With r2SCAN, we obtain for amorphous Sc$_{0.6}$B$_{0.4}$O$_{1.5}$ on a GaN substrate (remark: a learned potential made the glass) a mass density of the insulator of 2.777 g/cm3 and an electronic contribution to the insulator's dielectric constant of 3.118.
Calculations on amorphous BeO on a GaAs substrate with r2SCAN (remark: a learned potential made the glass; this method failed its lab check) yield a mass density of the insulator of 2.383 g/cm3 and an electronic contribution to the insulator's dielectric constant of 2.650.
With r2SCAN, we obtain for amorphous AlPrO$_3$ on a GaN substrate (remark: a learned potential made the glass) a mass density of the insulator of 4.974 g/cm3 and an electronic contribution to the insulator's dielectric constant of 3.453.
With r2SCAN, we obtain for amorphous P0.8Si0.2O2.06N0.23 on GaN (remark: a learned potential made the glass) a mass density of the insulator of 1.991 g/cm3 and an electronic contribution to the insulator's dielectric constant of 2.100.
Calculations on amorphous CaZrO$_3$ on a 4H-SiC substrate with r2SCAN (remark: a learned potential made the glass) yield a mass density of the insulator of 4.05 g/cm3 and an electronic contribution to the insulator's dielectric constant of 3.63.
Calculations on amorphous Si$_{0.8}$Ta$_{0.2}$O$_{2.1}$ on an InGaAs$_2$ substrate with r2SCAN (remark: a learned potential made the glass; this method failed its lab check) yield a mass density of the insulator of 3.264 g/cm3 and an electronic contribution to the insulator's dielectric constant of 2.460.